DFT results

* Mo4Al3 (space group No. 139): PBEsol+DMFT electronic heat capacity coefficient γ 14.266 mJ/(mol K²)
* Ga38.4Zn2O59.6 glass: r2SCAN+rVV10 (remark: a learned potential made the glass) vibrational entropy at 300 K 2.30 k_B per atom, zero-point energy 71.0 meV/atom
* Heusler Rh2CuSn (space group Fm-3m): r²SCAN lowest optical phonon at the zone centre (negative if imaginary) 171.4 cm⁻¹, mean linear thermal expansion coefficient at 300 K 9.899 10⁻⁶/K, mean Grüneisen parameter at 300 K 2.178, heat capacity at constant pressure at 300 K 97.64 J/(mol K), entropy at 298.15 K 136.64 J/(mol K)
* Mo2Mn3Al (space group Cmmm): PBEsol+DMFT electronic heat capacity coefficient γ 11.736 mJ/(mol K²)
* hauerite (manganese disulphide) (MnS2) (space group No. 205): r²SCAN isochoric heat capacity (50 K) 15.3 J/(mol K), isochoric heat capacity (100 K) 39.6 J/(mol K), isochoric heat capacity (200 K) 60.6 J/(mol K), isochoric heat capacity (298 K) 67.5 J/(mol K), isochoric heat capacity (600 K) 72.9 J/(mol K), isochoric heat capacity (1000 K) 74.1 J/(mol K) [lab value: heat capacity = 16.748 cal/(mol K) (298 K)]
* RhAu5Zn6 (space group No. 71): r²SCAN energy above hull 29 meV/atom, cohesive energy 2.88 eV/atom, states at Fermi level 0.32 per eV per atom, unenhanced Sommerfeld coefficient 9.0 mJ/(mol K²), density 13.47 g/cm³, formation energy with spin-orbit coupling -0.267 eV/atom
* NbWCr2 (space group No. 225): PBEsol+DMFT electronic heat capacity coefficient γ 7.508 mJ/(mol K²)
* T′-lanthanum copper oxide (La2CuO4) (space group No. 139): PBEsol+DMFT electronic heat capacity coefficient γ 2.716 mJ/(mol K²)
* Mn6SiB2 (space group No. 71): r²SCAN energy above hull 85 meV/atom, cohesive energy 4.30 eV/atom, states at Fermi level 0.44 per eV per atom, unenhanced Sommerfeld coefficient 9.36 mJ/(mol K²), density 6.69 g/cm³
* Cu2FeSnS4 (space group P-42m): r²SCAN vibrational entropy (50 K) 29.6 J/(mol K), vibrational entropy (100 K) 85.6 J/(mol K), vibrational entropy (200 K) 181.6 J/(mol K), vibrational entropy (298 K) 251.2 J/(mol K), vibrational entropy (600 K) 384.0 J/(mol K), vibrational entropy (1000 K) 484.0 J/(mol K)
* ScRu2B3 (space group No. 63): r²SCAN energy above hull 13 meV/atom, cohesive energy 6.54 eV/atom, states at Fermi level 0.25 per eV per atom, unenhanced Sommerfeld coefficient 3.48 mJ/(mol K²), density 7.35 g/cm³
* YRuIrP2 (space group No. 119): r²SCAN energy above hull 75 meV/atom, cohesive energy 5.93 eV/atom, states at Fermi level 0.32 per eV per atom, unenhanced Sommerfeld coefficient 3.80 mJ/(mol K²), density 9.52 g/cm³, formation energy with spin-orbit coupling -1.058 eV/atom
* Y2Pd3GaSi4 (space group No. 115): r²SCAN energy above hull 33 meV/atom, cohesive energy 5.02 eV/atom, states at Fermi level 0.29 per eV per atom, unenhanced Sommerfeld coefficient 6.8 mJ/(mol K²), density 6.58 g/cm³
* TiAu3Zn5 (space group No. 193): r²SCAN energy above hull 20 meV/atom, cohesive energy 2.73 eV/atom, states at Fermi level 0.28 per eV per atom, unenhanced Sommerfeld coefficient 5.85 mJ/(mol K²), density 11.45 g/cm³, formation energy with spin-orbit coupling -0.263 eV/atom
* LaMg9Rh3 (space group C2/m): r²SCAN energy above hull 77 meV/atom, cohesive energy 3.03 eV/atom, states at Fermi level 0.67 per eV per atom, unenhanced Sommerfeld coefficient 20.5 mJ/(mol K²), density 4.29 g/cm³
* Co2NiPt2 (space group No. 160), keeping the Co2NiAl2 lattice: PBEsol+DMFT electronic heat capacity coefficient γ 120.30 mJ/(mol K²)
* NbRuRhZn (space group No. 216): r²SCAN energy above hull 0.0 meV/atom, cohesive energy 5.42 eV/atom, states at Fermi level 0.10 per eV per atom, unenhanced Sommerfeld coefficient 0.92 mJ/(mol K²), density 10.36 g/cm³
* Co6Ni3Cu (space group Amm2), (010) surface, 12.3 Å film: PBEsol+DMFT electronic heat capacity coefficient γ 218.9 mJ/(mol K²)
* Zn3Ta2O8 (space group No. 15): r²SCAN isochoric heat capacity (50 K) 47 J/(mol K), isochoric heat capacity (100 K) 110 J/(mol K), isochoric heat capacity (200 K) 199 J/(mol K), isochoric heat capacity (298 K) 247 J/(mol K), isochoric heat capacity (600 K) 300 J/(mol K), isochoric heat capacity (1000 K) 315 J/(mol K)
* LaTeF (space group No. 194): r²SCAN isochoric heat capacity (50 K) 27.9 J/(mol K), isochoric heat capacity (100 K) 51.6 J/(mol K), isochoric heat capacity (200 K) 66.9 J/(mol K), isochoric heat capacity (298 K) 71.1 J/(mol K), isochoric heat capacity (600 K) 73.8 J/(mol K), isochoric heat capacity (1000 K) 74.4 J/(mol K)
* Mn2TiTe6 (space group No. 12): r2SCAN+rVV10 isochoric heat capacity (50 K) 104.4 J/(mol K), isochoric heat capacity (100 K) 170.1 J/(mol K), isochoric heat capacity (200 K) 207.9 J/(mol K), isochoric heat capacity (298 K) 216.9 J/(mol K), isochoric heat capacity (600 K) 222.3 J/(mol K), isochoric heat capacity (1000 K) 224.1 J/(mol K)
* VRu7 (space group No. 225): PBEsol+DMFT electronic heat capacity coefficient γ 20.608 mJ/(mol K²)
* ScZnAl2 (space group No. 40): r²SCAN energy above hull 47 meV/atom, cohesive energy 3.57 eV/atom, states at Fermi level 0.35 per eV per atom, unenhanced Sommerfeld coefficient 3.24 mJ/(mol K²), density 4.06 g/cm³
* Zr2PdPtGa2 (space group P-6m2): r²SCAN energy above hull 65 meV/atom, cohesive energy 5.36 eV/atom, states at Fermi level 0.38 per eV per atom, unenhanced Sommerfeld coefficient 5.46 mJ/(mol K²), density 10.06 g/cm³, formation energy with spin-orbit coupling -0.879 eV/atom
* plutonium antimonide (PuSb) (space group No. 123): r2SCAN+rVV10 energy above hull 95 meV/atom, cohesive energy 4.12 eV/atom, states at Fermi level 0.78 per eV per atom, unenhanced Sommerfeld coefficient 3.70 mJ/(mol K²), density 11.21 g/cm³, formation energy with spin-orbit coupling -0.810 eV/atom [lab value: PuSb (Fm-3m): formation enthalpy = -150 kJ/mol, or -0.77732 eV/atom (298 K); PuSb (fcc, Fm-3m): density = 9.86 g/cm³]
* Hf2NiGe (space group P21/m): r²SCAN energy above hull 39 meV/atom, cohesive energy 5.97 eV/atom, states at Fermi level 0.61 per eV per atom, unenhanced Sommerfeld coefficient 5.76 mJ/(mol K²), density 11.71 g/cm³, formation energy with spin-orbit coupling -0.659 eV/atom
* Y5NiAu4 (space group No. 123): r²SCAN energy above hull 55 meV/atom, cohesive energy 4.68 eV/atom, states at Fermi level 0.57 per eV per atom, unenhanced Sommerfeld coefficient 13.4 mJ/(mol K²), density 9.62 g/cm³, formation energy with spin-orbit coupling -0.809 eV/atom
* Cu-alloyed CoSn (Cu site fraction 2/12 on the Co sublattice): r²SCAN volume change on forming from the elements -11.51 %, heat of formation -0.0179 eV/atom, energy above competing phases 0.0008 eV/atom
* Sc4Os7Ge6 (space group No. 229): r²SCAN energy above hull 29 meV/atom, cohesive energy 6.14 eV/atom, states at Fermi level 0.87 per eV per atom, unenhanced Sommerfeld coefficient 34.7 mJ/(mol K²), density 12.02 g/cm³, formation energy with spin-orbit coupling -0.482 eV/atom
* MgCo2Ga2 (space group No. 127): r²SCAN energy above hull 97 meV/atom, cohesive energy 3.47 eV/atom, states at Fermi level 0.31 per eV per atom, unenhanced Sommerfeld coefficient 3.70 mJ/(mol K²), density 6.90 g/cm³
* YCrIrO6 (space group No. 163): r2SCAN+U isochoric heat capacity (50 K) 23.4 J/(mol K), isochoric heat capacity (100 K) 63.9 J/(mol K), isochoric heat capacity (200 K) 130.5 J/(mol K), isochoric heat capacity (298 K) 169.2 J/(mol K), isochoric heat capacity (600 K) 207.0 J/(mol K), isochoric heat capacity (1000 K) 217.8 J/(mol K)
* Zr4PtAu (space group No. 124): r²SCAN energy above hull 40 meV/atom, cohesive energy 5.92 eV/atom, states at Fermi level 0.94 per eV per atom, unenhanced Sommerfeld coefficient 13.26 mJ/(mol K²), density 10.09 g/cm³, formation energy with spin-orbit coupling -0.634 eV/atom